Calculated properties

Q: What does r2SCAN meta-GGA give for orthorhombic La4Au2O9 in Pbcn, No. 60?
A: The C44 is 43.9 GPa, the C55 is 39.7 GPa and the C66 is 44.0 GPa.

Task: estimate the r2SCAN meta-GGA result for monoclinic MoNiIr in P21/m, No. 11.
Answer: C11 466 GPa, C12 164 GPa, C13 239 GPa, C22 504 GPa, C23 214 GPa and C33 469 GPa

Task: estimate the r2SCAN meta-GGA result for ZrTi3Zn4 in P4/mmm.
Answer: C11 218 GPa, C12 15.3 GPa, C13 103 GPa, C33 150 GPa, C44 98.3 GPa and C66 22.4 GPa

Task: estimate the r2SCAN meta-GGA result for Ti3Rh2IrGa3 in P-62m.
Answer: C11 321 GPa, C12 175 GPa, C13 111 GPa, C33 257 GPa and C44 75.3 GPa

Q: What does r²SCAN+rVV10 give for triclinic Mn2IrS6 in P-1, No. 2?
A: The C24 is 15.4 GPa, the C25 is -0.3 GPa, the C26 is 0.0 GPa, the C34 is 34.0 GPa, the C35 is -0.3 GPa and the C36 is -0.7 GPa.

Task: estimate the r2SCAN meta-GGA result for orthorhombic Ca3Ni3Al in Cmcm, No. 63.
Answer: C44 29.6 GPa, C55 31.9 GPa and C66 31.9 GPa

Q: What does r2SCAN meta-GGA give for Mg4Rh2CuAu in R-3m (remark: elastically unstable)?
A: The C11 is 179 GPa, the C12 is 85.9 GPa, the C13 is 57.6 GPa, the C33 is 207 GPa, the C44 is 17.2 GPa and the C14 is -41.1 GPa.

Q: What does r²SCAN+U give for LiCrSi2O6 pyroxene in C2/c, No. 15?
A: The C11 is 204 GPa, the C12 is 104 GPa, the C13 is 80.9 GPa, the C22 is 202 GPa, the C23 is 75.5 GPa and the C33 is 313 GPa.

Task: estimate the r2SCAN meta-GGA result for monoclinic Sr2PtAu in P21/m, No. 11.
Answer: C44 31.4 GPa, C55 22.1 GPa, C66 29.3 GPa, C15 2.9 GPa, C25 0.3 GPa and C35 1.7 GPa

Q: What does r2SCAN meta-GGA give for tetragonal YbPd2Si2 in I4/mmm, No. 139?
A: The C11 is 182 GPa, the C12 is 67.8 GPa, the C13 is 111 GPa, the C33 is 213 GPa, the C44 is 60.7 GPa and the C66 is 31.8 GPa.

Task: estimate the r²SCAN+U result for triclinic V2MoSiO6 in P1, No. 1.
Answer: C24 -16.4 GPa, C25 -40.9 GPa, C26 4.7 GPa, C34 -3.9 GPa, C35 -5.0 GPa and C36 4.9 GPa

Task: estimate the r²SCAN+rVV10 result for Sr2B2S5 in P1.
Answer: C45 -3.4 GPa, C46 -4.4 GPa and C56 0.0 GPa